DFT results

Within r²SCAN, Ga2Pt8Sb (No. 12) is found to have a resistivity times mean free path along worst axis of 16.3 ×10⁻¹⁶ Ω m².
Electrons in Li4TaNb3O12 (R3) was studied in r2SCAN+SOC, where its Seebeck coefficient at 600 K (doping 1e+18 per cm³) equals -798 μV/K, its Seebeck coefficient at 600 K (doping 1e+19 per cm³) equals -600 μV/K, its Seebeck coefficient at 600 K (doping 1e+20 per cm³) equals -402 μV/K and its Seebeck coefficient at 600 K (doping 1e+21 per cm³) equals -207 μV/K.
Within r2SCAN with HSE06 band edges, Cr replacing Y (Cr_{Y}) in YBO2Se (No. 36) (remark: further charges may be stable) is found to have a zero phonon line (hole capture at charge -1) of 1.72 eV, a relaxation energy (hole capture at charge -1) of 0.71 eV, a mean phonon energy (hole capture at charge -1) of 30 meV, a lower bound on the Huang Rhys factor (hole capture at charge -1) of 23.8, a classical barrier to nonradiative capture (hole capture at charge -1) of 0.36 eV and an emission peak if radiative (hole capture at charge -1) of 1.01 eV.
Within MACE-MPA-0 (machine-learned potential), Sn2GeSi (P-4m2) is found to have a volume of 28 Å³ per atom.
Within r2SCAN+rVV10, C20H13ClS (No. 2) is found to have a mean Bader charge (C) of -0.04 e, a mean Bader charge (H) of 0.06 e, a mean Bader charge (S) of 0.14 e and a mean Bader charge (Cl) of -0.26 e.
Within r2SCAN with HSE06 band edges, Cr on Zn's site in LiNbO3-type ZnGeO3 (R3c) (remark: further charges may be stable) is found to have a transition level above valence band (+4/+3) of 0.20 eV, a transition level below conduction band (+4/+3) of 3.48 eV, a transition level above valence band (+3/+2) of 0.47 eV, a transition level below conduction band (+3/+2) of 3.21 eV, a transition level above valence band (+2/+1) of 1.07 eV and a transition level below conduction band (+2/+1) of 2.61 eV.
Within r²SCAN, AcOBr (actinium oxybromide) (No. 129) is found to have a rms displacement along one axis at 298 K (Ac) of 0.079 Å, a rms displacement along one axis at 298 K (O) of 0.090 Å and a rms displacement along one axis at 298 K (Br) of 0.110 Å.
CaLaPd2As2 (P-3m1) (+3.6% uniaxial strain along [11-20]) was studied in r2SCAN+D3(BJ), where its density of states within about 0.2 eV of the Fermi level equals 0.298 states/eV per atom and its uniaxial stress, positive in tension equals 3.998 GPa.
Hf2N2S (No. 164) (at 4 GPa) was studied in r²SCAN, where its volume equals 14 Å³ per atom.
AlB2-type VB2 (P6/mmm) was studied in r2SCAN, with faces that a learned potential relaxed and DFT didn't, where its formation energy of a 5 nm particle, from slabs that a learned potential relaxed and DFT didn't equals -0.602 eV per atom.
Within r2SCAN+U, rhodonite (Mn4CaSi5O15) is found to have a gap slope with pressure of 2.3 meV/GPa, a calculated gap slope with log volume of -0.24 eV, a calculated least direct gap slope with log volume of 0.19 eV, a log moment slope with log volume of 0.05 and a hydrostatic bulk modulus of 107 GPa.
Li2SrNpSe4 (P2/m) was studied in r2SCAN shifted to the HSE06 gap, where its calculated onset above band gap equals 0.29 eV, its onset of direct absorption at 10 per μm equals 2.53 eV, its direct absorption at 589 nm equals 1.2 per μm and its efficiency of an ideal solar cell 0.5 μm thick by direct absorption equals 17.4 %.
Within r2SCAN+rVV10, La4BiSe3 (Pmmm) is found to have an interband ε2 (3 eV) of 5.3 and an interband ε2 (5 eV) of 8.4.
hexagonal Zr(0001) on top of cubic YPtSb(100) was studied in r2SCAN+rVV10 (remark: this method failed a lab check: work of separation), where its work of separation equals 2.51 J/m².
Within PBEsol+DMFT, CrRh4CuGa2 (P4/mmm) (at 2.5 GPa) is found to have a largest lasting moment of a d shell in the paramagnet of 2.965 μB and a largest instantaneous moment of a d shell of 3.296 μB.
FeNiAg2F7 (No. 74) was studied in r2SCAN+U, where its net magnetic moment equals 0.3 μB per atom. Experimentally, it has a saturation moment per atom of 0.191 μB (spontaneous moment, extrapolated to 0 K, magnetisation).
PdNiTe3 (No. 36) was studied in r²SCAN, where its states at Fermi level with spin-orbit coupling equals 0.54 per eV per atom.
Li3Fr2At5 (No. 12) was studied in r2SCAN+rVV10, where its electrons per atom (filled shells, At 6p) equals 5.7 and its band centre from the valence band top (filled shells, At 6p) equals -1.08 eV.
Within r²SCAN, Zn3CuZr3 (No. 44) is found to have a states at the Fermi level of 0.62 per eV per atom.
Hf3SSe3Te2 (P3m1) was studied in rVV10, where its lowest optical phonon at the zone centre (negative if imaginary) equals 16.79 cm⁻¹.
Within r2SCAN+rVV10, InRhF6 (C2/m) (at 300 K) is found to have a frequency below which heat is carried in 100 nm grains (50%) of 78 cm-1 and a frequency below which heat is carried in 100 nm grains (90%) of 238 cm-1.
BiHgMgLi (No. 216) was studied in r²SCAN, where its bulk modulus equals 40 GPa.
Within r²SCAN, TmSm3Na4S8 (No. 166) (remark: 4f levels left out) is found to have a calculated band gap of 2.6 eV.
Within BLYP, Na2Zn3Se4O12 (No. 15) is found to have a calculated band gap of 3.6 eV.
Within r²SCAN, CaIn(BO3)2 (R-3) is found to have a resistivity times mean free path along worst axis of 578 ×10⁻¹⁶ Ω m² and a spin polarisation of current of -100 %.
RbFr4P4 (No. 8) was studied in HSE, where its sizes of the largest moments within atomic spheres (P) equals 0.11 μB.
Within r²SCAN, CoTaB2 (No. 62) is found to have a nearest neighbours (B–B) of 1.85 Å, a nearest neighbours (Co–B) of 1.99 Å and a nearest neighbours (Ta–B) of 2.39 Å.
Within GGA-PBEsol, Fe4MnNb (No. 216) is found to have a current weighted mean free path at 300 K of 6.4 nm and a currents spin polarisation towards the majority of 42 %.
Within PET-MAD-S 1.6 (machine-learned potential), Zn2CdTe3 (No. 36) is found to have a shear modulus (Hill average) of 18.69 GPa, a Young's modulus (Hill average) of 49.04 GPa, a Poisson's ratio (Hill average) of 0.312, a longitudinal speed of sound in a polycrystal of 3.477 km/s, a transverse speed of sound in a polycrystal of 1.817 km/s and an elastic Debye temperature of 193.5 K.
NbTe2I2 (No. 12) was studied in r2SCAN+rVV10, where its electrons per atom (filled shells, I 5p) equals 5.2 and its band centre from the valence band top (filled shells, I 5p) equals -2.74 eV.
NiY3Ge3 (No. 12) was studied in r²SCAN, where its electrons per atom (filled shells, Y 4d) equals 2.1, its band centre from the Fermi level (filled shells, Y 4d) equals -2.20 eV, its electrons per atom (filled shells, Ni 3d) equals 8.9, its band centre from the Fermi level (filled shells, Ni 3d) equals -1.89 eV, its electrons per atom (filled shells, Ge 4s) equals 1.4 and its band centre from the Fermi level (filled shells, Ge 4s) equals -8.74 eV.
Within r2SCAN with HSE06 band edges, Mn replacing Ga (Mn_{Ga}) in CuAu-ordered Ga2AsP is found to have a unpaired electrons (charge 0) of 4 and a unpaired electrons (charge -1) of 5.